Compound, Symmetry, Case, Method, Median heat-carrier MFP [nm], Thermal-conductivity-weighted median phonon group velocity [km/s], Median τ of heat-carrying phonons [ps]
luzonite Ga3AlAs4, P-43m, at 300 K, r2SCAN, 270, 2.5, 84
SnSe2, Fd-3m, at 300 K, r²SCAN+rVV10, 65, 1.8, 33
trihafnium tetranitride, C2/m, at T = 300 K, r2SCAN, 34, 2.9, 13
SrAuScS3, P2_1/m, at T = 600 K, r2SCAN, 4.3, 1.7, 2.4
indium tellurate, P321, at T = 300 K, r2SCAN, 96, 3.0, 26
AgGa3As2Se2, P-4m2, at T = 600 K, r2SCAN, 5.0, 1.7, 3.0
Tb2Ti2O5S2, I4/mmm, at T = 300 K, r2SCAN, 34, 3.1, 11
PbCuAsO4, P-1, at T = 600 K, r2SCAN, 9.6, 1.7, 5.0